DFT results

Task: estimate the DFT (r2SCAN) result for BaNiRhZn [R3m, No. 160].
Answer: site moments (Ni) 0.28 μB and site moments (Rh) 0.15 μB

Task: estimate the r2SCAN shifted to the HSE06 gap result for CaAlGeF [P4/nmm, No. 129].
Answer: refractive index at long wavelengths 3.27, electronic permittivity 10.7, refractive index at 589 nm 3.87, birefringence at long wavelengths 0.490, birefringence at 589 nm 0.876 and onset of direct absorption at 1 per μm 1.57 eV

Task: estimate the r2SCAN and r2SCAN+rVV10 result for C5H10ErNO8 [P21].
Answer: static dielectric constant 6.2

Task: estimate the DFT (r2SCAN) result for Sr5PdAu2 [I4/mcm, No. 140].
Answer: field gradient Vzz (Pd) -4.26 ×10²¹ V/m², field gradient's asymmetry (Pd) 0.00, quadrupole coupling size (Pd) 67.9 MHz and highest NQR line (Pd) 20.4 MHz

Q: What does r2SCAN+rVV10 give for C16H6F4N4 [P2_1/c, No. 14]?
A: The nearest neighbours (H–N) is 1.03 Å, the nearest neighbours (C–H) is 1.08 Å, the nearest neighbours (C–C) is 1.21 Å, the nearest neighbours (C–F) is 1.33 Å and the nearest neighbours (C–N) is 1.33 Å.

Task: estimate the DFT (r2SCAN) result for Y2AgBiO6 [R3].
Answer: field gradient Vzz (Ag) 14.1 ×10²¹ V/m², field gradient's asymmetry (Ag) 0.00, field gradient Vzz (Bi) 4.73 ×10²¹ V/m², field gradient's asymmetry (Bi) 0.00, quadrupole coupling size (Bi) 48.3 MHz and highest NQR line (Bi) 8.05 MHz

Q: What does hybrid DFT (HSE06) give for BaV13O18 [P-1, No. 2]?
A: The calculated least direct gap is 1.44 eV.

Task: estimate the DFT (r2SCAN) result for Mg3Zn2In [P4/mmm, No. 123].
Answer: unscreened plasma energy of free electrons 8.87 eV, least unscreened plasma energy over polarisations 8.74 eV, lowest plasmon 11.67 eV, plasmonic quality −ε1/ε2 at 633 nm 1.3, sunlight absorbed by an opaque piece 14 % and daylight through a 10 nm film 18 %